DFT results

PBEsol gives Y2AlSi2 [Immm, #71] a volume of the conventional unit cell of 198.3 Å³ and a number of atoms in the cell of 10.

PBE predicts that LaScAl2O6 [P-3m1, #164] has a volume of the conventional unit cell of 121.1 Å³ and a number of atoms in the cell of 10.

HSE12 predicts that W2TaSi2C5 [P3m1] has a volume of the conventional unit cell (Z = 1) of 119.4 Å³.

MACE-MPA-0 (machine-learned potential) predicts that Fe2O3 [Ia-3, #206] has a volume of the conventional unit cell of 899.4 Å³ and a number of formula units Z of 16.

PBE gives RbZnAs [P63/mmc] a volume of the conventional unit cell of 176.6 Å³, a number of atoms in the cell of 6 and a volume per atom of 29.44 Å³.

PBEsol gives Fe2Co3Pd2 [C2/m, #12] a volume of the conventional unit cell of 168.3 Å³ and a number of formula units Z of 2.

revPBE+U gives GeTiO3 [P4mm, #99] a volume of the conventional unit cell of 70.71 Å³ and a number of atoms in the cell of 5.

r2SCAN predicts that Rb2CoH5 [Fmm2] has a volume of the conventional unit cell (32 atoms) of 595.8 Å³ and a volume per atom of 18.62 Å³.

r2SCAN gives Sr2BiO4 [Pbam, #55] a volume of the conventional unit cell (Z = 2) of 226.8 Å³.

PET-MAD-S 1.6 (machine-learned potential) predicts that Ag7Cu [Cmmm, #65] has a volume of the conventional unit cell of 267.5 Å³, a number of atoms in the cell of 16 and a volume per atom of 16.72 Å³.

PET-OMAD-S (machine-learned potential) gives Ti2S3 [R-3] a volume of the conventional unit cell (hexagonal axes) of 507.9 Å³ and a number of atoms in the cell of 30.

PBE gives Fe7Pt [Cmmm, #65] a volume of the conventional unit cell (Z = 2) of 197.4 Å³.

PBEsol predicts that BaCuSnSb [Cmcm, #63] has a volume of the conventional unit cell of 423.2 Å³ and a number of atoms in the cell of 16.

SevenNet-0 (machine-learned potential) gives Sn2SSe [Pmn21] a volume of the conventional unit cell of 216.3 Å³, a number of formula units Z of 2 and a volume per atom of 27.03 Å³.

PBEsol predicts that Sc4AlN5 [C2/m] has a volume of the conventional unit cell of 213.2 Å³, a number of formula units Z of 2 and a volume per atom of 10.66 Å³.

PBEsol gives Ba2In2O5 [I4/mmm] a volume of the conventional unit cell of 303.1 Å³ and a number of atoms in the cell of 18.

r2SCAN predicts that Gd4O4Se3 [Amm2] has a volume of the conventional unit cell (22 atoms) of 410.5 Å³ and a volume per atom of 18.66 Å³.

SevenNet-0 (machine-learned potential) gives Pb4SeTeS2 [Cmmm, #65] a volume of the conventional unit cell of 479.3 Å³ and a number of formula units Z of 2.

r2SCAN+rVV10 gives TaRhNiAu [I-4m2, #119] a volume of the conventional unit cell (8 atoms) of 115.4 Å³ and a volume per atom of 14.43 Å³.

GFN1-xTB (tight binding) predicts that SnSi5C6 [R3, #146] has a volume of the conventional unit cell (hexagonal axes, 36 atoms) of 416.7 Å³.

PET-OMat-S (machine-learned potential) gives CaZn5P4 [P-3m1] a volume of the conventional unit cell of 182.3 Å³ and a number of formula units Z of 1.

MACE-MPA-0 (machine-learned potential) predicts that NaNdO2 [I4_1/amd, #141] has a volume of the conventional unit cell of 253.9 Å³, a number of atoms in the cell of 16 and a volume per atom of 15.87 Å³.

LDA predicts that MgRuCo2C [P4/mmm, #123] (remark: doubtful) has a volume of the conventional unit cell (Z = 1) of 54.60 Å³.

r2SCAN gives Y3Ni [Pnma, #62] a volume of the conventional unit cell of 426.6 Å³ and a number of atoms in the cell of 16.